{"compound": "Rb2Sn(IO3)6", "space_group": "R-3", "method": "DFT-r2SCAN", "vibrational entropy (50 K) [J/(mol K)]": 86, "vibrational entropy (100 K) [J/(mol K)]": 238, "vibrational entropy (200 K) [J/(mol K)]": 494, "vibrational entropy (298 K) [J/(mol K)]": 688, "vibrational entropy (600 K) [J/(mol K)]": 1094, "vibrational entropy (1000 K) [J/(mol K)]": 1423}
{"compound": "TiTaWAl intermetallic", "space_group": "No. 216", "method": "PET-OMAD-S (machine-learned potential)", "lowest optical phonon at the zone centre (negative if imaginary) [cm⁻¹]": 146.7, "mean linear thermal expansion coefficient at 300 K [10⁻⁶/K]": 7.223, "mean Grüneisen parameter at 300 K": 1.595, "heat capacity at constant pressure at 300 K [J/(mol K)]": 92.76, "entropy at 298.15 K [J/(mol K)]": 123.40}
{"compound": "tantalum manganese boride (TaMn₂B)", "space_group": "No. 63", "method": "PBEsol+DMFT", "electronic heat capacity coefficient γ [mJ/(mol K²)]": 7.676}
{"compound": "calcium lanthanum palladium phosphide (CaLaPd₂P₂)", "space_group": "No. 164", "method": "DFT-r2SCAN", "energy above hull [meV/atom]": 0.0, "cohesive energy [eV/atom]": 4.80, "states at Fermi level [per eV per atom]": 0.22, "unenhanced Sommerfeld coefficient [mJ/(mol K²)]": 3.12, "density [g/cm³]": 6.14}
{"compound": "Ca₂Au₅Zn₄ intermetallic", "space_group": "No. 71", "method": "DFT-r2SCAN", "energy above hull [meV/atom]": 98, "cohesive energy [eV/atom]": 2.91, "states at Fermi level [per eV per atom]": 0.34, "unenhanced Sommerfeld coefficient [mJ/(mol K²)]": 8.8, "density [g/cm³]": 10.04, "formation energy with spin-orbit coupling [eV/atom]": -0.456}
{"compound": "La3MnGaSe7", "space_group": "P63", "method": "r²SCAN+rVV10", "vibrational entropy (50 K) [J/(mol K)]": 65, "vibrational entropy (100 K) [J/(mol K)]": 185, "vibrational entropy (200 K) [J/(mol K)]": 359, "vibrational entropy (298 K) [J/(mol K)]": 472, "vibrational entropy (600 K) [J/(mol K)]": 677, "vibrational entropy (1000 K) [J/(mol K)]": 829}
{"compound": "InNb4S8", "space_group": "P63/mmc", "method": "DFT-r2SCAN", "energy above hull [meV/atom]": 0.0, "cohesive energy [eV/atom]": 5.19, "states at Fermi level [per eV per atom]": 0.30, "unenhanced Sommerfeld coefficient [mJ/(mol K²)]": 9.2, "density [g/cm³]": 4.78}
{"compound": "copper nickel telluride (CuNiTe₂)", "space_group": "No. 115", "method": "r²SCAN+rVV10", "energy above hull [meV/atom]": 96, "cohesive energy [eV/atom]": 3.60, "states at Fermi level [per eV per atom]": 0.72, "unenhanced Sommerfeld coefficient [mJ/(mol K²)]": 6.76, "density [g/cm³]": 7.29, "formation energy with spin-orbit coupling [eV/atom]": -0.083}